First-principles data

Within DFT-r2SCAN, Ga on Sb's site next to Ga on Sb's site in zinc-blende GaSb (F-43m) (remark: at or just beyond a band edge in HSE06) is found to have a (3-/4-) level relative to the valence band maximum of 0.67 eV.
Mg2PbSiP4 (I-4) was studied in DFT-HSE06, where its calculated minimum vertical gap between the valence and conduction bands equals 1.99 eV.